Simulation summary

Lu2O2Se (P63/mmc) by r2SCAN meta-GGA -> electron occupation of the 5d subshell per lutetium atom 1.3, band center ε_5d − E$_{VBM}$ of occupied Lu states -3.79 eV, electron occupation of the 4f subshell per lutetium atom 14, band center ε_4f − E$_{VBM}$ of occupied Lu states -3.75 eV, electron occupation of the 2p subshell per oxygen atom 4.9, band center ε_2p − E$_{VBM}$ of occupied O states -3.95 eV
CInTi$_2$ (P6$_3$/mmc) by HSE06 with spin–orbit coupling -> intrinsic electron or hole concentration at room temperature 1e+22 cm^-3, intrinsic electron or hole concentration at 600 K 1e+22 cm^-3, intrinsic electron or hole concentration at 900 K 1e+22 cm^-3